* La1 O4 Sb1 [P2₁/c], electron transport: r2SCAN + SOC S (300 K, doping 1e+18 cm⁻³) -415 μV K⁻¹, S (300 K, doping 1e+19 cm⁻³) -224 μV K⁻¹, S (300 K, doping 1e+20 cm⁻³) -77 μV K⁻¹
* beta-Zn₂P₂O₇, electron transport: r2SCAN + SOC S (300 K, doping 1e+18 cm⁻³) -386 μV K⁻¹, S (300 K, doping 1e+19 cm⁻³) -197 μV K⁻¹, S (300 K, doping 1e+20 cm⁻³) -60 μV K⁻¹
* dehydroxylated pyrophyllite (Al2Si4O11) [P-1], holes: r2SCAN + SOC (remark: The holes are so heavy that they may hop rather than move in bands, which the calculation assumes) S (300 K, doping 1e+18 cm⁻³) 690 μV K⁻¹, S (300 K, doping 1e+19 cm⁻³) 492 μV K⁻¹, S (300 K, doping 1e+20 cm⁻³) 294 μV K⁻¹, S (300 K, doping 1e+21 cm⁻³) 104 μV K⁻¹
* Nb₂NiRuSn₂ intermetallic [I4̄2d], electron transport: HSE06 + SOC S (300 K, doping 1e+18 cm⁻³) -491 μV K⁻¹, S (300 K, doping 1e+19 cm⁻³) -296 μV K⁻¹, S (300 K, doping 1e+20 cm⁻³) -126 μV K⁻¹, S (300 K, doping 1e+21 cm⁻³) -36 μV K⁻¹
* Mg2ZnSe2S [Cmc21], holes: r2SCAN + SOC S (300 K, doping 1e+18 cm⁻³) 536 μV K⁻¹, S (300 K, doping 1e+19 cm⁻³) 342 μV K⁻¹, S (300 K, doping 1e+20 cm⁻³) 174 μV K⁻¹, S (300 K, doping 1e+21 cm⁻³) 62 μV K⁻¹
* half-Heusler NbIrSn, hole carriers: r2SCAN + SOC (remark: The undoped crystal's own electrons and holes change the coefficient by 10 μV/K or more up to 10¹⁸ per cm³ at 600 K and up to 10¹⁹ at 900 K, and the second set's often at heavier doping and lower temperature too. Those values, of which some even have their sign reversed, hang on the gap, and on giving electrons and holes the same relaxation time. HSE06 gives these bands a gap of 1.24 eV) S (300 K, doping 1e+18 cm⁻³) 636 μV K⁻¹, S (300 K, doping 1e+19 cm⁻³) 438 μV K⁻¹, S (300 K, doping 1e+20 cm⁻³) 249 μV K⁻¹, S (300 K, doping 1e+21 cm⁻³) 108 μV K⁻¹
* barium zinc bismuth antimonide Ba₂ZnBiSb [Cmc2₁], hole carriers: r2SCAN + SOC (remark: The undoped crystal's own electrons and holes change the coefficient by 10 μV/K or more up to 10¹⁸ per cm³ at 300 K, up to 10¹⁹ at 600 K and up to 10¹⁹ at 900 K, and the second set's often at heavier doping and lower temperature too. Those values, of which some even have their sign reversed, hang on the gap, and on giving electrons and holes the same relaxation time. r2SCAN usually makes a gap too narrow. HSE06 gives these bands a gap of 0.25 eV) S (300 K, doping 1e+18 cm⁻³) 305 μV K⁻¹, S (300 K, doping 1e+19 cm⁻³) 166 μV K⁻¹, S (300 K, doping 1e+20 cm⁻³) 70 μV K⁻¹, S (300 K, doping 1e+21 cm⁻³) 15 μV K⁻¹
* silver copper tantalum selenide AgCu₂TaSe₄ [P4̄2m], electron transport: r2SCAN + SOC S (300 K, doping 1e+18 cm⁻³) -533 μV K⁻¹, S (300 K, doping 1e+19 cm⁻³) -337 μV K⁻¹, S (300 K, doping 1e+20 cm⁻³) -166 μV K⁻¹, S (300 K, doping 1e+21 cm⁻³) -77 μV K⁻¹
* calcium scandium telluride CaSc₂Te₄ [P2/m], electron transport: r2SCAN + SOC (remark: The undoped crystal's own electrons and holes change the coefficient by 10 μV/K or more up to 10¹⁸ per cm³ at 300 K, up to 10¹⁹ at 600 K and up to 10²⁰ at 900 K, and the second set's often at heavier doping and lower temperature too. Those values hang on the gap, and on giving electrons and holes the same relaxation time. r2SCAN usually makes a gap too narrow. HSE06 gives these bands a gap of 0.54 eV) S (300 K, doping 1e+18 cm⁻³) -396 μV K⁻¹, S (300 K, doping 1e+19 cm⁻³) -268 μV K⁻¹, S (300 K, doping 1e+20 cm⁻³) -116 μV K⁻¹, S (300 K, doping 1e+21 cm⁻³) -40 μV K⁻¹
* lutetium bismuth oxide LuBiO₃ [C2/c], electron transport: HSE06 + SOC S (300 K, doping 1e+18 cm⁻³) -452 μV K⁻¹, S (300 K, doping 1e+19 cm⁻³) -259 μV K⁻¹, S (300 K, doping 1e+20 cm⁻³) -98 μV K⁻¹, S (300 K, doping 1e+21 cm⁻³) -42 μV K⁻¹